First-principles data

Crystal & Symmetry & Functional & Calculated energy band gap [eV] \\
\hline
CaY3Rh8 & R3m & r²SCAN & 0.00 \\
CuSrCs2Br6 & P4/mmm & HSE & 0.08 \\